First-principles data

* SrCu2O2 in I41/amd, -1% biaxial strain in the (100) plane: PBEsol directionally averaged hole effective mass (harmonic mean) 0.682 m0, strain energy 1.818 meV atom⁻¹, average in-plane stress (tensile positive) -1.906 GPa
* HgMg₃O₄ in C2/m, #12: PBEsol directionally averaged hole effective mass (harmonic mean) 1.199 m0, G_H 61.02 GPa, Young's modulus E in the Hill approximation 160.4 GPa, Poisson's ratio (Voigt–Reuss–Hill average) 0.314, isotropic aggregate V_P 5.859 km/s
* Cd₄HgSe₅ in I-4, #82: SCAN+rVV10 directionally averaged hole effective mass (harmonic mean) 0.135 m0
* N₄Sc₂SnZn in Pm, #6: HSE12s (remark: doubtful) directionally averaged hole effective mass (harmonic mean) 1.639 m0
* chromium monoxide (CrO) in P4₂/mmc, #131, -2.4% equibiaxial strain in (001): r²SCAN (remark: doubtful) directionally averaged hole effective mass (harmonic mean) 3.216 m0
* BaO₃PtSr in C2/m, #12: r²SCAN directionally averaged hole effective mass (harmonic mean) 1.674 m0
* C₆H₄N₂O₄ in P2₁/c, #14, at a pressure of 3 GPa: HISS (remark: doubtful) directionally averaged hole effective mass (harmonic mean) 2.308 m0
* BaP₁₀Si₇ in P1, #1: r²SCAN directionally averaged hole effective mass (harmonic mean) 1.238 m0
* Ge2HfSiO8 in Pmmm, on the lattice of Ge2TiSiO8: PBEsol directionally averaged hole effective mass (harmonic mean) 1.662 m0, G_H 89.32 GPa, Young's modulus E in the Hill approximation 244.5 GPa, Poisson's ratio (Voigt–Reuss–Hill average) 0.368, isotropic aggregate V_P 7.750 km/s, speed of sound (shear waves, polycrystal) 3.537 km/s
* C₄O₂Se₄ in P2₁/c, #14: LDA (remark: doubtful) directionally averaged hole effective mass (harmonic mean) 3.625 m0
* Al₂AsBiCs₂H₂ in P3m1, #156, 1/1 superlattice: LDA (remark: doubtful: the gap is so narrow that the bands may be inverted) directionally averaged hole effective mass (harmonic mean) 0.180 m0
* BrCl₃I₂Rb₂ in R3m, #160: r²SCAN directionally averaged hole effective mass (harmonic mean) 1.366 m0, maximum zone-centre vibrational frequency of the computational cell 259.0 cm-1, E_mix (ref. RbIBr₂ and RbICl₂, both R-3m) 3.159 meV atom⁻¹